Simulation summary

[PBEsol] CuAu-I-type Ga2AsSb: entropy at 298.15 K = 144.76 J/(mol K)
[r²SCAN+U] YMnGaO5 (Pbam): isochoric heat capacity (50 K) = 12.8 J/(mol K), isochoric heat capacity (100 K) = 48.0 J/(mol K), isochoric heat capacity (200 K) = 110.4 J/(mol K), isochoric heat capacity (298 K) = 146.4 J/(mol K), isochoric heat capacity (600 K) = 183.2 J/(mol K), isochoric heat capacity (1000 K) = 193.6 J/(mol K)